Computed values

With r2SCAN, we obtain for Hf3C2N (P-3m1) a ρ$_{ph}$(300 K) in the ab plane of 8.772 μΩ cm, a phonon-limited resistivity along the c axis at 300 K of 15.35 μΩ cm, a dimensionless electron–phonon coupling λ$_{el}$-ph of 0.286 and an electron MFP at 300 K of 16.34 nm.